La$_{2}$CuFeO$_{6}$ [R$\bar{3}$] by r²SCAN+U → heat of formation -2.6 eV/atom
Zr$_{4}$Zn$_{2}$O [P4/mmm] by r²SCAN → heat of formation -1.0 eV/atom
ZnSb2O6 [P42/mnm] by BLYP → heat of formation -1.3 eV/atom
Tl$_{2}$HgSbS$_{4}$ [C2] by r²SCAN+rVV10 → heat of formation -0.3 eV/atom
LaTlInYSe$_{4}$ [P2/m] by SCAN (remark: doubtful: it includes the strain energy of another functional's geometry) → heat of formation -1.5 eV/atom
PbSiP$_{2}$ [P3m1] by PBEsol → heat of formation 0.1 eV/atom
Mn$_{3}$Pd$_{2}$ [P4/mmm] by PBEsol (remark: not the ground state; doubtful) → heat of formation 0.0 eV/atom
CaB$_{6}$ [Pm$\bar{3}$m] by LAK → heat of formation -0.5 eV/atom; vs lab value: formation enthalpy = -28.6 kcal/mol (298 K)
Y$_{2}$Ru$_{3}$IrGe$_{4}$ [P$\bar{4}$m2] by r²SCAN → heat of formation -0.8 eV/atom
Zr$_{2}$V$_{2}$C$_{3}$ [R3m] by SCAN+rVV10 (remark: doubtful: it includes the strain energy of another functional's geometry) → heat of formation -0.6 eV/atom
MnP-type PdGe [Pnma] by PBEsol → heat of formation -0.5 eV/atom
Cd0.979Sr0.021S [P63mc], random alloy by r²SCAN+rVV10 → heat of formation -0.8 eV/atom
Na$_{3}$Cu$_{2}$IrO$_{6}$ [C2/m] by r²SCAN+U → heat of formation -1.3 eV/atom
Ti$_{5}$ZnSn$_{2}$ [I4/mmm] by LDA (remark: doubtful: it includes the strain energy of another functional's geometry) → heat of formation -0.2 eV/atom
marcasite-type RuAs$_{2}$ by OFR2 → heat of formation -0.4 eV/atom
V$_{3}$ON$_{3}$ [I$\bar{4}$] by r²SCAN → heat of formation -1.4 eV/atom
ZrPt$_{2}$Se$_{3}$Te$_{3}$ [P3m1] by HSE06+D3(BJ) → heat of formation -0.7 eV/atom
ordered Zn$_{0.4}$Cd$_{0.6}$Se$_{0.2}$Te$_{0.8}$ [Cm] by AM05 (remark: doubtful: it includes the strain energy of another functional's geometry) → heat of formation -0.3 eV/atom
MgGa2Te4 [Aem2] by revTPSS → heat of formation -0.5 eV/atom
Ag4ZnP12 [P21] by r²SCAN → heat of formation -0.1 eV/atom
BaPo [Fm-3m] by PBEsol → heat of formation -1.6 eV/atom
MoZnSb [I4mm] by LDA → heat of formation 0.1 eV/atom
ordered K$_{0.5}$Na$_{1.5}$Te [P$\bar{4}$m2] by AM05 → heat of formation -0.9 eV/atom
TiTa$_{2}$Ru [I4/mmm] by r²SCAN+SOC → heat of formation -0.4 eV/atom